InGaN2 in P3m1, No. 156 | GGA-PBE | unit cell volume 55.63 Å³ | number of formula units Z 1
Hg5S3Te2 in R3m, No. 160 | r²SCAN | unit cell volume (hexagonal axes) 888.8 Å³ | number of formula units Z 3
Ce2HfO6 in P-3m1 | CHGNet 0.3.0+D3(BJ) (machine-learned potential) | unit cell volume (9 atoms) 112.3 Å³
Co4PdAl5 in P4/mmm, No. 123 | PET-OMat-S (machine-learned potential) | unit cell volume 122.0 Å³ | number of atoms in the cell 10
Y3TaO7 in Cmcm, No. 63 | PET-OMat-S (machine-learned potential) | unit cell volume 590.6 Å³ | number of formula units Z 4 | volume per atom 13.42 Å³
Cu5Ge in R32, No. 155 | HSE | unit cell volume (hexagonal axes, Z = 3) 223.5 Å³ | volume per atom 12.42 Å³
Cu3AgSn2S4Se2 in P1, No. 1 | GGA-PBEsol | unit cell volume (12 atoms) 258.1 Å³
Al3GaGe4Se4 in C2/m | r²SCAN+D3(BJ) | unit cell volume 1159 Å³ | number of formula units Z 4
TaMo in Cmmm, No. 65 | SCAN+rVV10 | unit cell volume 65.54 Å³ | number of atoms in the cell 4
W2TiC2Si in Cm, No. 8 | SevenNet-l3i5 (machine-learned potential) (remark: doubtful: it relaxed to a cell whose proportions differ from the given one's by over 8%) | unit cell volume (Z = 2) 143.4 Å³ | volume per atom 11.95 Å³
Zr5Pd3H in P6_3/mcm, No. 193 | r²SCAN | unit cell volume 320.2 Å³ | number of atoms in the cell 18 | volume per atom 17.79 Å³
PbGeSi14C4 in P1, No. 1 | PET-MAD-S 1.6 (machine-learned potential) | unit cell volume (Z = 1) 334.1 Å³
pilsenite (Bi4Te3) in R-3m | PET-OMAD-S+D3(BJ) (machine-learned potential) | unit cell volume (hexagonal axes, Z = 3) 665.9 Å³
YSc2AgO in P4/mmm, No. 123 | r²SCAN | unit cell volume 91.90 Å³ | number of atoms in the cell 5 | volume per atom 18.38 Å³
CsSbF6 in R-3, No. 148 | PET-OMAD-S (machine-learned potential) | unit cell volume (hexagonal axes, Z = 3) 453.6 Å³ | volume per atom 18.90 Å³
cubic ZrAl3 | SevenNet-l3i5 (machine-learned potential) | unit cell volume (Z = 1) 69.28 Å³